Formula & Symmetry & Case & Theory & Remark & Result \\
\hline
monoclinic HfO2 & P21/c, No. 14 & substitutional Al on the Hf site complexed with substitutional N on the O site & hybrid DFT (HSE06) & - & M_tot (q = +3) 1 μB; M_tot (q = +2) 0 μB; M_tot (q = -2) 0 μB \\
Hf1 O4 Zr1 & Pc, No. 7 & hafnium–oxygen divacancy, an ordered alloy & hybrid DFT (HSE06) & the host may rearrange around v_Hf–v_O(+2); a lower state of v_Hf–v_O(+2) may be missing & M_tot (q = +2) 0 μB \\
hexagonal GeO2 & - & germanium–oxygen divacancy & hybrid DFT (HSE06) & v_Ge–v_O can rearrange into a lower defect & M_tot (q = +1) 1 μB; M_tot (q = -2) 0 μB \\
Ga1 In1 O4 Zn1 & P2/m, No. 10 & substitutional Sn on the Ga site complexed with a Ga vacancy, an ordered alloy & hybrid DFT (HSE06) & the host may rearrange around Sn_Ga–v_Ga(+1) & M_tot (q = +1) 1 μB \\
quartz (SiO2) & P3221, No. 154 & substitutional C on the O site complexed with substitutional Zr on the Si site & hybrid DFT (HSE06) & C_O–Zr_Si(-1) has rearranged away from the named sites & M_tot (q = -1) 1 μB \\
diamond cubic Si & - & Te-vacancy complex & hybrid DFT (HSE06) & another spin is within 0.1 eV & M_tot (q = 0) 2 μB \\
zinc-blende CdTe & F-43m & P on Te's site next to a vacancy of Te & hybrid DFT (HSE06) & - & M_tot (q = +1) 0 μB \\
θ-Al2O3 & C2/m, No. 12 & substitutional F on the O site complexed with an O vacancy & hybrid DFT (HSE06) & - & M_tot (q = +3) 0 μB; M_tot (q = +1) 0 μB; M_tot (q = 0) 1 μB; M_tot (q = -1) 0 μB \\